DFT results

Y2Rh3IrGe4 (P-4m2) by r²SCAN => imaginary part of the interband dielectric function at 3 eV 10, imaginary part of the interband dielectric function at 5 eV 8.7